{"compound": "Ge2Si", "space_group": "P3m1", "method": "DFT (r2SCAN)", "atomic volume [Å^3/atom]": 22}
{"compound": "Ag2PtY5", "space_group": "Pbam", "method": "DFT (r2SCAN)", "CIELAB lightness L*": 77, "CIELAB red-green coordinate a*": 2, "CIELAB b* (+ yellow, − blue)": 9, "C* value in CIELAB color space": 10}
{"compound": "Cs2NaAuF6", "space_group": "I4/mmm", "method": "DFT (r2SCAN)", "d_NN(Au–F) [Å]": 1.94, "d_NN(Na–F) [Å]": 2.20, "d_NN(Cs–F) [Å]": 3.04}
{"compound": "FeNbHf", "space_group": "Imma", "method": "hybrid DFT (HSE06)", "lowest zone-center optical phonon frequency (negative if imaginary) [cm-1]": 61.86}
{"compound": "SrSc2S4", "space_group": "Pnma", "method": "DFT (r2SCAN)", "occupation n_3d per Sc atom": 1.6, "occupation n_3p per S atom": 5.0, "centroid of the occupied S 3p PDOS (E_VBM = 0) [eV]": -2.12}
{"compound": "RbIn3S5", "space_group": "P2/m", "system": "(100) surface, ending in half a plane of S over S and InS, from the bulk band edges", "method": "r²SCAN+rVV10", "surface electron affinity (EA) [eV]": 4.7}
{"compound": "Ga4In2PSb5", "space_group": "P3m1", "method": "B1WC", "computed VBM–CBM gap [eV]": 0.0}
{"compound": "VFeMg30O32", "space_group": "P4/mmm", "method": "r²SCAN+U", "spontaneous magnetization [T]": 0.14}
{"compound": "TiZrBa2S6", "space_group": "Fm-3m", "method": "DFT (r2SCAN)", "E_form [eV atom⁻¹]": -2.0}
{"compound": "BaGa4O7", "space_group": "P63/m", "system": "neutral Ga vacancy, site 4e at 0 0 0.12, Ga-rich", "method": "DFT (r2SCAN)", "unrelaxed defect formation energy [eV]": 10.18, "net magnetic moment change Δμ [Bohr magnetons]": 1}
{"compound": "Heusler InNi2Zr(110)", "system": "slab thickness = 8.8 Å", "method": "MS-PBEl", "DOS within ~0.2 eV of E_F [states/eV per atom]": 0.679}
{"compound": "Mg2PdPt", "space_group": "I4/mmm", "method": "DFT (r2SCAN)", "PDOS(E_F) of palladium 4d orbitals per eV per atom of Pd": 0.12, "PDOS(E_F) of platinum 5d orbitals per eV per atom of Pt": 0.10}